Calculated properties

Formula & Symmetry & Theory & Result \\
\hline
rhombohedral MnFe2Sb2(PO4)6 & R-3 & r²SCAN+U and HSE06 & electronic permittivity 2.96; ionic permittivity 5.38; refractive index 1.72; birefringence 0.007; reflectance below the gap 0.070; electronic polarisability 41.5 Å³ per formula unit \\
ZrGeF6 & P2/c & r²SCAN and r²SCAN+rVV10 & electronic permittivity 2.88; ionic permittivity 34.9; refractive index 1.70; birefringence 0.099; reflectance below the gap 0.067; electronic polarisability 9.57 Å³ per formula unit \\
tetragonal Cs3Ta(O2)4 & I-42m & r2SCAN meta-GGA & electronic permittivity 2.76; ionic permittivity 5.25; refractive index 1.66; birefringence 0.013; reflectance below the gap 0.062; electronic polarisability 20.2 Å³ per formula unit \\
rhombohedral CaBi2PdO6 & R3 & HSE06 hybrid DFT & electronic permittivity 6.05; refractive index 2.46; birefringence 0.074; reflectance below the gap 0.178; electronic polarisability 21.0 Å³ per formula unit \\
AgInGeSe4 & I-4 & r²SCAN and r²SCAN+rVV10 & electronic permittivity 7.88; ionic permittivity 2.91; refractive index 2.81; birefringence 0.003; reflectance below the gap 0.225; electronic polarisability 30.2 Å³ per formula unit \\
triclinic YSbO4 & P-1 & HSE06 hybrid DFT & electronic permittivity 3.83; refractive index 1.96; birefringence 0.049; reflectance below the gap 0.105; electronic polarisability 8.69 Å³ per formula unit \\
HgGeSe & P3m1 & r²SCAN and r²SCAN+rVV10 & electronic permittivity 10.9; ionic permittivity 1.82; refractive index 3.30; birefringence 0.124; reflectance below the gap 0.286; electronic polarisability 15.0 Å³ per formula unit \\
monoclinic BaAg2ZrF8 & P2/m & HSE06 hybrid DFT & electronic permittivity 2.40; refractive index 1.55; birefringence 0.031; reflectance below the gap 0.047; electronic polarisability 14.8 Å³ per formula unit \\